DFT results

r²SCAN gives Zr6Fe6Co16Al (No. 225) a unit cell volume (Z = 4) of 1550 Å³.
rev-vdW-DF2 predicts that NbOI2 (No. 5) has a unit cell volume of 433.3 Å³ and a number of formula units Z of 4.
r²SCAN gives Heusler Rh2MnSn (Fm-3m) a unit cell volume of 244.5 Å³ and a number of formula units Z of 4.
r²SCAN predicts that Ca6Ag5Sn (No. 71) has a unit cell volume (24 atoms) of 613.4 Å³ and a volume per atom of 25.56 Å³.
r²SCAN predicts that A15 V3Sb (No. 223) has a unit cell volume (Z = 2) of 118.3 Å³.
r²SCAN predicts that Ti5Ta5P6 (Amm2) has a unit cell volume (Z = 2) of 465.0 Å³.
PBEsol predicts that NbWC (No. 156) has a unit cell volume of 39.02 Å³ and a number of formula units Z of 1.
r²SCAN predicts that Hf7TaC8 (No. 225) has a unit cell volume (64 atoms) of 785.9 Å³.